Calculated properties

compound & symmetry & functional & remark & result \\
\hline
CdAg$_{2}$GeTe$_{4}$ & I$\bar{4}$, tetragonal & r2SCAN meta-GGA & - & magnetic moment 0.00 μB/formula unit \\
rubidium indium telluride RbInTe & Cmcm, orthorhombic & rev-vdW-DF2 & - & magnetic moment per formula unit 0.00 μB \\
lanthanum yttrium silicide LaYSi & P4/nmm, tetragonal & r2SCAN meta-GGA & - & magnetic moment per formula unit 1.68 μB \\
Cu$_{2}$Co$_{3}$Ni$_{3}$ intermetallic & P$\bar{4}$m2, tetragonal & PW91 & another spin order may be lower & magnetic moment per formula unit 6.55 μB \\